{"compound": "SrMnN2", "space_group": "P21/c", "method": "DFT (r2SCAN)", "Cv(50 K) [J/(mol K)]": 17.6, "Cv(100 K) [J/(mol K)]": 39.2, "Cv(200 K) [J/(mol K)]": 65.6, "Cv(298 K) [J/(mol K)]": 79.6, "Cv(600 K) [J/(mol K)]": 93.6, "Cv(1000 K) [J/(mol K)]": 97.2}
{"compound": "CaAgZn", "space_group": "Imm2", "method": "DFT (r2SCAN)", "E_hull [meV atom⁻¹]": 0.0, "cohesive energy per atom [eV/atom]": 2.44, "density of states at the Fermi level [per eV per atom]": 0.55, "band-structure Sommerfeld coefficient γ_band [mJ/(mol K²)]": 3.90, "volumetric mass density [g/cm³]": 5.40}
{"compound": "K3Pd3As2", "space_group": "R-3m", "method": "r2SCAN+rVV10", "E_hull [meV atom⁻¹]": 0.0, "cohesive energy per atom [eV/atom]": 3.24, "density of states at the Fermi level [per eV per atom]": 0.39, "band-structure Sommerfeld coefficient γ_band [mJ/(mol K²)]": 7.36, "volumetric mass density [g/cm³]": 5.05}
{"compound": "TaTiCo6", "space_group": "I4mm", "system": "1 + 1 superlattice", "method": "PBEsol+DMFT", "Sommerfeld coefficient [mJ/(mol K²)]": 43.176}
{"compound": "Pd5Te7", "space_group": "C2/m", "method": "DFT (r2SCAN)", "E_hull [meV atom⁻¹]": 103, "cohesive energy per atom [eV/atom]": 3.28, "density of states at the Fermi level [per eV per atom]": 0.51, "band-structure Sommerfeld coefficient γ_band [mJ/(mol K²)]": 14.4, "volumetric mass density [g/cm³]": 8.09, "formation enthalpy with spin-orbit coupling [eV/atom]": -0.244}
{"compound": "LaNi2B2C", "space_group": "I4/mmm", "method": "PBEsol+DMFT", "Sommerfeld coefficient [mJ/(mol K²)]": 5.400}
{"compound": "CrIrTe", "space_group": "Cmcm", "system": "at 4 GPa", "method": "PBEsol+DMFT", "Sommerfeld coefficient [mJ/(mol K²)]": 4.059}
{"compound": "LaMgNi2Ga2", "space_group": "P-3m1", "method": "PBEsol+DMFT", "Sommerfeld coefficient [mJ/(mol K²)]": 9.870}